Computed values

Calculations on a (101)-oriented surface of orthorhombic ScCuSn in No. 62 with r2SCAN yield a ΔE_ads of undissociated CH₄ at the r²SCAN level of -0.23 eV.